compound & symmetry & case & theory & remark & formation energy [eV per atom] \\
\hline
tetragonal CaIr$_{2}$AlSi & P4/nmm, #129 & - & r2SCAN meta-GGA & - & -1.0 \\
tetragonal CrWMo$_{2}$Pt$_{8}$ & I4/mmm, #139 & - & GGA-PBEsol & - & -0.3 \\
cubic Zr$_{4}$Os$_{7}$Ge$_{6}$ & Im-3m, #229 & - & r2SCAN meta-GGA & - & -0.5 \\
monoclinic SrZnAl & C2/m, #12 & - & r2SCAN meta-GGA & - & -0.3 \\
trigonal In$_{3}$AlAs$_{2}$Sb$_{2}$ & P3m1, #156 & - & GGA-PBEsol & - & -0.1 \\
tetragonal Mg$_{2}$CrPd$_{9}$ & P4/mmm, #123 & - & r2SCAN meta-GGA & - & -0.4 \\
orthorhombic BaPbHf$_{2}$Ge$_{3}$O$_{12}$ & P2$_{1}$2$_{1}$2$_{1}$, #19 & - & r2SCAN meta-GGA & - & -2.6 \\
trigonal ZrTaGaC & P3m1, #156 & - & GGA-PBEsol & - & -0.7 \\
orthorhombic MnNbCo$_{4}$ & Pmma, #51 & superlattice with 2/2 periodicity & OFR2 & doubtful: it includes the strain energy of another functional's geometry & -0.1 \\
Rh4Ga21 & Cmce & - & r2SCAN meta-GGA & - & -0.3 \\
Sr3B2N4 & Pm-3m & - & r2SCAN meta-GGA & - & -1.3 \\
rhombohedral K$_{6}$PuO$_{6}$ & R-3, #148 & - & r2SCAN meta-GGA & - & -2.0 \\